First-principles data

Formula & measured & Theory & Calculated E$_{gap}$ [eV] \\
\hline
thiospinel CuV$_2$S$_4$ & band gap = 0 eV (spinel, a metal, no gap) & r2SCANh & 0.00 \\